crystal	symmetry	case	theory	remark	result
C₁₀H₈N₆Se₂Zn	C2/c, no. 15	-	r²SCAN+rVV10	-	formation energy 0.11 eV atom⁻¹
TaNbO4	P2/c	-	r²SCAN	-	tantalum electric field gradient (V_zz) 18.3 ×10²¹ V/m²; asymmetry parameter of the electric field gradient at Ta 0.32; magnitude of the Ta quadrupole coupling constant 1399 MHz; max. NQR freq. (Ta) 297 MHz; niobium electric field gradient (V_zz) -8.47 ×10²¹ V/m²; asymmetry parameter of the electric field gradient at Nb 0.13
CrCaNaCl₆	P3̄1c, no. 163	-	r²SCAN+U+rVV10	-	effective density of states for holes at T = 300 K 6.7e+20 cm⁻³; valence-band separation E_v1 − E_v2 within the VBM spin channel 0.00 eV; energy distance to the opposite-spin VBM 0.17 eV
LiNa₂K₃PoO₆	Cc, no. 9	-	r²SCAN	-	formation energy -1.53 eV atom⁻¹
VAlBO₄	Imma, no. 74	(121) face	r²SCAN	-	surface energy σ 0.83 J/m²
Ce₄AsS₃	I4/mmm, no. 139	-	r²SCAN+rVV10	-	V/N 25.1 A^3/atom
WNiO₄	P2/c, no. 13	(110) face, outermost layer O, subsurface O	r²SCAN+U	-	calculated surface electronic gap 2.91 eV
TaYN₂	P6₃/mmc, no. 194	-	r²SCAN	metallic, and in good metals electrons carry most of the heat	B/G 1.49; longitudinal speed of sound 6.94 km s⁻¹; transverse wave speed c_T 4.13 km s⁻¹; mean sound speed 4.57 km s⁻¹; θ_Debye 594 K; glass limit of κ_lat 1.6 W m-1 K-1